Calculated properties

| formula | space group | method | result |
|---|---|---|---|
| Al1 Mg2 Na1 S3 Se1 | Cm, monoclinic | LDA | volume of the unit cell 361.5 Å³; number of formula units Z 2; volume per atom 22.60 Å³ |
| α-quartz silicon(IV) oxide | P3221, trigonal | LDA | cell volume (9 atoms) 109.8 Å³ |
| Ba1 La1 Pt4 | F-43m, cubic | MS-B86bl | conventional cell volume (Z = 4) 481.7 Å³ |
| Pt1 Se6 Ti1 Zr1 | P312, trigonal | rVV10 | conventional cell volume 217.0 Å³; number of formula units Z 1 |
| CsCl-type MgAu | - | r2SCAN+rVV10 | cell volume V (Z = 1) 34.52 Å³ |
| Ca1 Cu3 Fe2 O12 Sb2 | Pn-3, cubic | r2SCAN+U | unit-cell volume 423.6 Å³; number of formula units Z 2 |
| ordered Nb0.5Ta0.5W | P4/mmm, tetragonal | SevenNet-0 (machine-learned potential) | unit cell volume (4 atoms) 68.31 Å³; volume per atom 17.08 Å³ |
| Al3 Te5 Tl1 | P21/m, monoclinic | r2SCAN+rVV10 | unit-cell volume 598.0 Å³; number of atoms in the cell 18 |
| Cd4 S2 Se1 Te1 | P3m1, trigonal | BEEF-vdW | unit cell volume 240.9 Å³; number of atoms in the cell 8 |
| Ag1 Mo2 O8 Sc1 | P-3m1, trigonal | PET-MAD-S 1.6+D3(BJ) (machine-learned potential) | conventional cell volume 185.3 Å³; number of formula units Z 1 |
| C1 Si7 | Pmm2, orthorhombic | GGA-PBE | cell volume V 140.0 Å³; number of atoms in the cell 8 |
| Mg9 Si5 | R-3c, rhombohedral | r²SCAN | cell volume (hexagonal axes, 84 atoms) 1628 Å³ |